{"formula": "C3H8N2O6Zn", "sg": "P212121", "xc": "r2SCAN+rVV10", "principal EFG component Vzz at the Zn site [×10²¹ V/m²]": 1.72, "quadrupole asymmetry parameter for zinc": 0.14, "magnitude of the Zn quadrupole coupling constant [MHz]": 5.08, "frequency of the uppermost Zn NQR line [MHz]": 1.52}
{"formula": "indium gallium zinc oxide", "sg": "R3m, no. 160", "case": "oxygen-site fluorine (F_O), at (0, 0, 0.36) on Wyckoff site 3a, growth optimized to form this defect", "xc": "r2SCAN with HSE06 band edges", "remark": "further charges may be stable", "E_f(q = +1, EF = E_VBM) [eV]": -2.75, "E_f(q = 0, EF = E_VBM) [eV]": 0.23}